First-principles data

Within LC-ωPBE, CaLa$_{2}$VO$_{6}$ (space group R$\bar{3}$, rhombohedral) is found to have a total spin moment of 1.0 μB/formula unit.
VNb$_{2}$TaO$_{8}$ (space group P2/m, monoclinic) was studied in BLYP (remark: another spin order may be lower), where its magnetic moment equals 2.34 μB per formula unit.
Ba2Sb (space group I422) was studied in DFT-r2SCAN, where its total spin moment per formula unit equals 0.8 μB.
TiCoGe (space group P$\bar{6}$2m, hexagonal) was studied in DFT-PBEsol, where its magnetic moment equals 0.15 μB per formula unit.